amorphous Ti₂₆.₆Nb₄.₇Pb₂O₆₆.₈ was studied in r2SCAN+rVV10 (remark: a learned potential made the glass), where its ion-clamped dielectric constant equals 5.57 and its static relative permittivity equals 33.3.

Within r2SCAN+rVV10, amorphous Si68B32 oxynitride with 50% N (remark: a learned potential made the glass) is found to have an ion-clamped dielectric constant of 2.95 and a static relative permittivity of 5.45.

amorphous Si₂₉.₁Y₁₁.₃O₂₈.₆N₃₁ was studied in r2SCAN+rVV10 (remark: a learned potential made the glass), where its ion-clamped dielectric constant equals 3.78 and its static relative permittivity equals 11.4.

Within r2SCAN+rVV10, amorphous Al₁₃.₁Ta₁₂.₁Ti₈.₄O₆₆.₅ (remark: a learned potential made the glass) is found to have an ion-clamped dielectric constant of 4.01 and a static relative permittivity of 15.7.

Within r2SCAN+rVV10, amorphous Ta₁₂.₈Hf₁₀.₃Ge₈.₁O₆₈.₈ (remark: a learned potential made the glass) is found to have an ion-clamped dielectric constant of 3.78 and a static relative permittivity of 13.8.

Within r2SCAN+rVV10, amorphous Zn69W19Ge12 oxide (remark: a learned potential made the glass) is found to have an ion-clamped dielectric constant of 3.79 and a static relative permittivity of 12.5.

non-crystalline Si–B–O–N (35.8 at.% Si, 4.4 at.% B, 22.7 at.% O and 37 at.% N) was studied in r2SCAN+rVV10 (remark: a learned potential made the glass), where its ion-clamped dielectric constant equals 3.35 and its static relative permittivity equals 6.59.

amorphous Sn₁₄.₅Al₁₁.₅Ga₁₁.₁O₆₂.₉ was studied in r2SCAN+rVV10 (remark: a learned potential made the glass), where its ion-clamped dielectric constant equals 3.67 and its static relative permittivity equals 12.2.

amorphous germanium-arsenic-selenium (35 at.% Ge, 30 at.% As and 35 at.% Se) was studied in r2SCAN+rVV10 (remark: a learned potential made the glass), where its ion-clamped dielectric constant equals 11.3 and its static relative permittivity equals 16.1.

amorphous SiN:H (46 at.% Si, 33 at.% N and 21 at.% H, ρ = 2.543 g/cm³) was studied in r2SCAN+rVV10 (remark: a learned potential made the glass), where its ion-clamped dielectric constant equals 6.55 and its static relative permittivity equals 10.5.

Within r2SCAN+rVV10, amorphous In₁₇.₈Sn₁₄.₂Si₄.₄O₆₃.₇ (remark: a learned potential made the glass) is found to have an ion-clamped dielectric constant of 4.10 and a static relative permittivity of 13.8.

amorphous Al₁₃.₇Hf₁₂.₃Ta₈.₂O₆₅.₈ was studied in r2SCAN+rVV10 (remark: a learned potential made the glass), where its ion-clamped dielectric constant equals 3.86 and its static relative permittivity equals 15.8.

Within r2SCAN+rVV10, amorphous Hf50Si50 oxynitride with 50% N (remark: a learned potential made the glass) is found to have an ion-clamped dielectric constant of 4.55 and a static relative permittivity of 15.2.

a-InGaAlOx (In:Ga:Al = 59:22:19) was studied in r2SCAN+rVV10 (remark: a learned potential made the glass), where its ion-clamped dielectric constant equals 3.91 and its static relative permittivity equals 12.7.

amorphous Ta₂₀.₆Sc₁₁.₁O₆₈.₃ was studied in r2SCAN+rVV10 (remark: a learned potential made the glass), where its ion-clamped dielectric constant equals 4.37 and its static relative permittivity equals 20.6.

amorphous germanium-silicon-arsenic-selenium (21 at.% Ge, 18 at.% Si, 27 at.% As and 34 at.% Se) was studied in r2SCAN+rVV10 (remark: a learned potential made the glass), where its ion-clamped dielectric constant equals 10.5 and its static relative permittivity equals 15.6.

Within r2SCAN+rVV10, amorphous germanium-antimony-selenium (16 at.% Ge, 16 at.% Sb and 68 at.% Se) (remark: a learned potential made the glass) is found to have an ion-clamped dielectric constant of 7.62 and a static relative permittivity of 12.7.

Within r2SCAN+rVV10, amorphous Hf₂₅.₉Zn₁₁.₁O₆₃ (remark: a learned potential made the glass) is found to have an ion-clamped dielectric constant of 4.30 and a static relative permittivity of 18.9.

amorphous Si56Y31B13 oxide was studied in r2SCAN+rVV10 (remark: a learned potential made the glass), where its ion-clamped dielectric constant equals 2.76 and its static relative permittivity equals 7.66.

Within r2SCAN+rVV10, amorphous indium-tin-selenium (14 at.% In, 8 at.% Sn and 78 at.% Se) (remark: a learned potential made the glass) is found to have an ion-clamped dielectric constant of 8.44 and a static relative permittivity of 14.0.

Within r2SCAN+rVV10, amorphous Al₁₉.₉Si₁₂.₇Y₄.₉O₆₂.₅ (remark: a learned potential made the glass) is found to have an ion-clamped dielectric constant of 2.72 and a static relative permittivity of 7.65.

Within r2SCAN+rVV10, amorphous Si₂₇.₇Zr₅.₇O₆₆.₇ (remark: a learned potential made the glass) is found to have an ion-clamped dielectric constant of 2.43 and a static relative permittivity of 5.20.

Within r2SCAN+rVV10, amorphous La₁₉.₈Zr₁₉.₈O₄₂.₂N₁₈.₁ (remark: a learned potential made the glass) is found to have an ion-clamped dielectric constant of 5.23 and a static relative permittivity of 28.3.

Within r2SCAN+rVV10, amorphous Al₂₈.₆Ge₇.₆Zr₁.₉O₆₁.₉ (remark: a learned potential made the glass) is found to have an ion-clamped dielectric constant of 3.02 and a static relative permittivity of 9.53.

amorphous Si81Sr19 oxynitride with 56% N was studied in r2SCAN+rVV10 (remark: a learned potential made the glass), where its ion-clamped dielectric constant equals 3.29 and its static relative permittivity equals 8.73.

amorphous Si₃₀.₅La₃.₄O₆₆.₁ was studied in r2SCAN+rVV10 (remark: a learned potential made the glass; the cells have voids), where its ion-clamped dielectric constant equals 2.35 and its static relative permittivity equals 5.58.

amorphous germanium-antimony-selenium (18 at.% Ge, 26 at.% Sb and 56 at.% Se) was studied in r2SCAN+rVV10 (remark: a learned potential made the glass), where its ion-clamped dielectric constant equals 10.1 and its static relative permittivity equals 21.5.

Within r2SCAN+rVV10, amorphous Si50K30Na20 oxide (remark: a learned potential made the glass) is found to have an ion-clamped dielectric constant of 2.25 and a static relative permittivity of 6.13.

non-crystalline Si–Ca–O–N (34.1 at.% Si, 3.4 at.% Ca, 44.4 at.% O and 18.1 at.% N) was studied in r2SCAN+rVV10 (remark: a learned potential made the glass), where its ion-clamped dielectric constant equals 2.72 and its static relative permittivity equals 6.01.

amorphous germanium-arsenic-selenium (32 at.% Ge, 7 at.% As and 61 at.% Se) was studied in r2SCAN+rVV10 (remark: a learned potential made the glass), where its ion-clamped dielectric constant equals 7.16 and its static relative permittivity equals 10.9.

Within r2SCAN+rVV10, amorphous Si₃₅Y₃.₉O₃₁.₈N₂₉.₃ (remark: a learned potential made the glass) is found to have an ion-clamped dielectric constant of 3.18 and a static relative permittivity of 7.15.

Within r2SCAN+rVV10, amorphous Hf₂₆.₉Y₅.₅Si₄O₅₀.₉N₁₂.₇ (remark: a learned potential made the glass) is found to have an ion-clamped dielectric constant of 4.65 and a static relative permittivity of 19.8.